monoclinic ordered GaP0.25As0.5Sb0.25 (Cm, no. 8)
functional: GFN1-xTB (tight binding)
volume of the conventional unit cell (16 atoms): 396.2 Å³

orthorhombic Hf4Si3Ge (Cmmm, no. 65)
functional: PBE
cell volume V: 291.0 Å³
number of formula units Z: 2

trigonal Ge2Sc2Te5 (P-3m1, no. 164)
functional: rev-vdW-DF2
unit-cell volume (Z = 1): 263.1 Å³
volume per atom: 29.23 Å³

AcAlSi (I41md)
functional: r2SCAN
unit cell volume: 301.6 Å³
number of formula units Z: 4

hcp Mg
functional: MS2
unit cell volume (2 atoms): 45.00 Å³

Nb2BAs (P63/mmc)
functional: r2SCAN
volume of the unit cell: 119.2 Å³
number of formula units Z: 2

tetragonal ZrTaSi2 (P4/mmm, no. 123)
functional: PBEsol
unit cell volume (4 atoms): 70.76 Å³

monoclinic In6Al4P7NAs2 (Pm, no. 6)
functional: PET-OMAD-S (machine-learned potential)
unit cell volume (20 atoms): 453.2 Å³